At the r²SCAN+rVV10 level, Mg2P2Se6 (space group R-3) shows an electron effective mass m$_{n}$* (density of states) of 3.0 mₑ, an effective density of states in the conduction band at room temperature of 1.3e+20 per cm³, a gap to the next-higher conduction band of 0.13 eV, a hole effective mass m$_{p}$* of 0.97 mₑ, a m*$_{DOS}$,h of 3.9 mₑ and a N$_{v}$ at room temperature of 2e+20 per cm³.
At the r²SCAN with spin–orbit coupling level, free holes in SrTiN$_{2}$ (space group P4/nmm, No. 129) (remark: The undoped crystal's own electrons and holes change the coefficient by 10 μV/K or more up to 10¹⁸ per cm³ at 900 K, and the second set's often at heavier doping and lower temperature too. Those values hang on the gap, and on giving electrons and holes the same relaxation time. r2SCAN usually makes a gap too narrow. HSE06 gives these bands a gap of 1.94 eV) shows a S (300 K, doping 1e+18 cm⁻³) of 590 uV/K, a S (300 K, doping 1e+19 cm⁻³) of 395 uV/K, a S (300 K, doping 1e+20 cm⁻³) of 223 uV/K and a S (300 K, doping 1e+21 cm⁻³) of 88 uV/K.
According to r²SCAN+rVV10, SbB$_{3}$O$_{6}$ (space group C2, No. 5) (NM calculation) has a V/N of 11 Å3/atom.
According to hybrid DFT (HSE06), scheelite-type yttrium arsenate has a theoretical band gap of 6.1 eV.
At the DFT (r2SCAN) level, Y$_{2}$Pt$_{4}$Zn$_{3}$Ga (space group P$\bar{4}$m2, No. 115) shows a closest Pt–Zn contact distance of 2.45 Å, a closest Pt–Ga contact distance of 2.54 Å and a closest Y–Zn contact distance of 3.11 Å.
At the r²SCAN+U level, Mn$_{3}$Cr$_{4}$CmO$_{12}$ (space group Im$\bar{3}$, No. 204) shows a per-axis rms displacement of Mn atoms from equilibrium at 298 K of 0.069 Å, a per-axis rms displacement of Cr atoms from equilibrium at 298 K of 0.052 Å, a 1D u$_{rms}$(Cm) at 298 K of 0.070 Å and a per-axis rms displacement of O atoms from equilibrium at 298 K of 0.073 Å.
At the hybrid DFT (HSE06) level, MgV$_{2}$O$_{2}$F$_{6}$ (space group C2, No. 5) shows a theoretical minimum direct band gap of 3.21 eV.
At the DFT (r2SCAN) level, Lu$_{4}$Zr$_{3}$O$_{12}$ (space group P$\bar{1}$, No. 2) shows a frequency of the highest phonon mode of 743 cm-1, an average phonon frequency of 338 cm-1, a Debye temperature from the mean phonon frequency of 648 K, a widest phononic band gap of 10 cm-1, a zero-point energy (ZPE) of 62.8 meV atom⁻¹ and a c$_{v}$ at 298 K of 0.319 kJ/(kg K).
At the TASK level, UCo$_{4}$Sn (space group F$\bar{4}$3m, No. 216) (+1.5% [111] uniaxial strain) shows an average DOS within approximately ±0.2 eV of the Fermi level of 1.062 states/eV per atom.
At the HSE06 with spin–orbit coupling level, holes in YGa2BO6 (space group C2/c) shows a S (900 K, doping 1e+18 cm⁻³) of 832 uV/K, a S (900 K, doping 1e+19 cm⁻³) of 634 uV/K, a S (900 K, doping 1e+20 cm⁻³) of 436 uV/K and a S (900 K, doping 1e+21 cm⁻³) of 242 uV/K.
According to DFT (r2SCAN), sodium perchlorate (space group Pnma, No. 62) has a closest Cl–O contact distance of 1.44 Å and a closest Na–O contact distance of 2.44 Å.
At the r²SCAN+rVV10 shifted to the HSE06 gap level, Ba$_{2}$CaPo$_{3}$ (space group P$\bar{3}$m1, No. 164) shows a theoretical absorption onset relative to the band gap of 0.50 eV, a photon energy hν at the 10 per micron onset of direct absorption of 2.58 eV, a direct-transition absorption coefficient α(589 nm) of 0.00 per μm and a photovoltaic efficiency limit of a 0.5 μm film from direct optical transitions of 10.3 %.
At the DFT (r2SCAN) level, Sr$_{2}$HfGeO$_{6}$ (space group P4/mmm, No. 123) shows a hole eff. mass (ab plane) of 2.1 mₑ and a hole effective mass along the c axis of 1.9 mₑ.
At the r²SCAN and r²SCAN+rVV10 level, WMo2Te2Se4 (space group P3m1) shows an electronic dielectric constant of 13.1, a lattice contribution to the permittivity ε$_{latt}$ of 0.54, a refractive index (RI) of 3.62, a n$_{max}$ − n$_{min}$ of 1.581, a sub-bandgap reflectance of 0.322 and an electronic polarizability of 39.4 Å³ per formula unit.
According to r²SCAN+rVV10, BaLaAgSe2S (space group Cmcm) (at 600 K) has a median phonon MFP for thermal transport of 11 nm, a median group speed of heat-conducting phonon modes of 1.8 km s⁻¹ and a median lifetime of the phonons responsible for heat conduction of 6.0 ps.
At the Boltzmann equation in the hybrid HSE06 level, Cu3Mg(OH)6Cl2 (space group R-3m) (temperature: 300) (remark: without scattering by spins) shows a κ$_{l}$,avg (HSE06, T = 300 K) of 6.3 W/mK, a HSE06 Boltzmann-transport lattice thermal conductivity κ$_{l}$ along the poorest-conducting direction at room temperature of 5.80 W/mK and a lattice thermal conductivity anisotropy ratio κ$_{max}$/κ$_{min}$ at room temperature (BTE, HSE06) of 1.27.
At the DFT (r2SCAN) level, Fr$_{3}$Ru$_{2}$O$_{8}$ (space group R$\bar{3}$m, No. 166) shows an enthalpy of formation of -1.4 eV atom⁻¹.
According to DFT (r2SCAN), HfTiPd (space group I4mm) has an avg. Bader charge (Hf) of 0.52 e, an avg. Bader charge (Ti) of 0.97 e and an avg. Bader charge (Pd) of -1.49 e.
According to r²SCAN with spin–orbit coupling, electrons in the conduction band of lithium hafnate (space group C2/c, No. 15) has a maximum PF/τ at room temperature with a Seebeck coefficient of at least 100 μV/K in magnitude of 5.5 ×10¹⁰ W/(m K² s).
At the DFT (r2SCAN) level, KRaY(BO$_{3}$)$_{2}$ (space group R3m, No. 160) shows an electron effective mass m$_{n}$* (density of states) of 0.47 mₑ, an effective density of states in the conduction band at room temperature of 8.2e+18 per cm³, a gap to the next-higher conduction band of 0.92 eV, a hole effective mass m$_{p}$* of 1.8 mₑ, a m*$_{DOS}$,h of 3.1 mₑ and a N$_{v}$ at room temperature of 1.3e+20 per cm³.
According to r²SCAN+rVV10, monolayer MoSi2N4 on Pb(110) has a W$_{ad}$ (unrelaxed) of 0.291 J m-2, an interfacial spacing of 3.34 Å, a contact work function of 3.73 eV and a vacuum-level shift ΔE$_{vac}$ upon sheet adsorption of -0.147 eV.
At the r²SCAN+rVV10 level, amorphous Si75Al25 oxide (remark: a learned potential made the glass) shows a Cahill–Pohl κ$_{min}$ at room temperature of 1.1 W/mK, a Cahill-Pohl lower limit to the thermal conductivity at high T of 1.2 W/mK, a longitudinal sound velocity of 5.92 km s⁻¹ and a shear-wave velocity V$_{S}$ of 3.56 km s⁻¹.
According to r²SCAN+rVV10, rhombohedral KErS$_{2}$(10$\bar{1}$4) grown on cubic InP(110) has an ideal work of separation (W$_{sep}$) of 0.588 J m-2, a d$_{min}$ (film–substrate) of 2.65 Å and an interface dipole Δ of -1.08 eV.
According to r²SCAN+rVV10, orthorhombic SrV$_{2}$O$_{6}$(001) grown on cubic BaSnO$_{3}$(110) has an ideal work of separation (W$_{sep}$) of 1.21 J m-2, a d$_{min}$ (film–substrate) of 1.77 Å and an interface dipole Δ of 0.628 eV.
At the LAK level, SrPdAl$_{3}$ (space group I4mm, No. 107) (shear strain of +1.12% between the [001] and [110] directions) shows a theoretical band gap of 0.0 eV.
At the r²SCAN+rVV10 level, C$_{12}$H$_{8}$Cl$_{2}$N$_{4}$Pd (space group P2$_{1}$/c, No. 14) shows an electric field gradient (EFG) V$_{zz}$ at chlorine nuclei of 18.4 ×10²¹ V/m², an asymmetry parameter of the electric field gradient at Cl of 0.04, a Cl quadrupolar coupling magnitude of 36.3 MHz and a frequency of the uppermost Cl NQR line of 18.2 MHz.
According to DFT (r2SCAN), La2Pd2Ga (space group P4/mbm) has a plasma energy of 3.57 eV, a root-mean-square Fermi velocity of 4.26 ×10⁵ m/s, a ρ·λ of 17.8 ×10⁻¹⁶ Ω m², a minimum unscreened plasma frequency of 3.43 eV, a plasma frequency along the direction where it is highest of 3.84 eV and an electrical resistivity times electron mean free path (ρ·λ) for transport along the best axis of 16.6 ×10⁻¹⁶ Ω m².
According to HSE06+D3, InSnTe (space group R$\bar{3}$m, No. 166) (temperature: 300) has a κ$_{L}$ along c at room temperature (HSE06, phonon BTE) of 1.74 W/mK.
According to r²SCAN with HSE06 band edges, interstitial H in LaS2 (space group Pnma) (in the growth that favours it most) has a defect formation energy at the valence band maximum (q = +1) of 0.08 eV, a defect formation energy at the valence band maximum (q = 0) of 1.37 eV and a defect formation energy at the valence band maximum (q = -1) of 2.89 eV.
At the r²SCAN+rVV10 shifted to the HSE06 gap level, Ba$_{3}$Sr$_{3}$Sb$_{2}$P$_{4}$ (space group P$\bar{6}$2m, No. 189) shows an ordinary refractive index at 589 nm of 2.98 and a RI at 589 nm (along c) of 5.72.
According to r²SCAN+U shifted to the HSE06 gap, CsFeBP$_{3}$O$_{11}$ (space group Pnma, No. 62) has a zero-frequency electronic refractive index of 1.63, an electronic dielectric constant of 2.65, a refractive index at 589 nm of 1.65, a static electronic birefringence of 0.012, a double refraction for 589 nm light of 0.015 and an Abbe number of 35.
According to hybrid DFT (HSE06), neutral silicon on the carbon site (Si$_\text{C}$) (next to 3 Si and 1 Ti) in TiSi$_{4}$C$_{5}$ (space group I$\bar{4}$, No. 82) (40-atom cell, μ$_{i}$ = μ$_{i}$(pure element)) has a defect formation enthalpy ΔH$_{f}$ of 3.4 eV.